Computed values

According to DFT (r2SCAN), dilute-limit As incorporation in Cu2Sb-type manganese aluminum germanide (P4/nmm, tetragonal) (remark: it replaces Ge; with a chemical potential of 0.0 eV for the replaced atom) has a heat of solution from its element of -0.09 eV.

At the DFT (r2SCAN) level, a dilute Sb solute in Hf3Si2 (P4/mbm) (remark: it replaces Si; with a chemical potential of -1.33 eV for the replaced atom) shows a heat of solution from its element of -0.22 eV.

At the DFT (r2SCAN) level, dilute-limit In incorporation in Sc$_{4}$SeS$_{2}$ (R-3m, rhombohedral) (remark: it replaces Se; with a chemical potential of -3.82 eV for the replaced atom) shows a heat of solution from its element of -0.09 eV.

According to r2SCAN+rVV10, dilute-limit La incorporation in SrCuBi (P6$_{3}$/mmc, hexagonal) (remark: it replaces Sr; with a chemical potential of -1.85 eV for the replaced atom) has a heat of solution from its element of -1.53 eV.

According to DFT (r2SCAN), dilute-limit Si incorporation in bcc chromium metal (remark: it replaces Cr) has a heat of solution from its element of -0.54 eV, a heat of solution at saturation of 0.10 eV and a change of volume of -6.8 Å³ per solute atom.

At the DFT (r2SCAN) level, dilute-limit Sc incorporation in CoCu$_{2}$Al$_{7}$ (P4/mnc, tetragonal) (remark: it replaces Al; with a chemical potential of -0.07 eV for the replaced atom) shows a heat of solution from its element of -0.54 eV.

At the DFT (r2SCAN) level, dilute substitutional Mg on the Ta site in δ-tantalum mononitride (Fm-3m, cubic) (remark: with a chemical potential of -0.6 eV for the replaced atom) shows a heat of solution from its element of -2.63 eV.

According to DFT (r2SCAN), a dilute Al solute in Sr2IrO4 (I41/acd) (remark: it replaces Ir; with a chemical potential of -0.06 eV for the replaced atom) has a heat of solution from its element of -6.42 eV.

At the DFT (r2SCAN) level, dilute-limit Cu incorporation in MgZr$_{5}$N$_{6}$ (C2/m, monoclinic) (remark: it replaces Mg; with a chemical potential of -1.76 eV for the replaced atom) shows a heat of solution from its element of 1.28 eV.

According to DFT (r2SCAN), dilute-limit Al incorporation in V$_{3}$Se$_{4}$ (C2/m, monoclinic) (remark: it replaces V; with a chemical potential of -1.92 eV for the replaced atom) has a heat of solution from its element of -1.55 eV.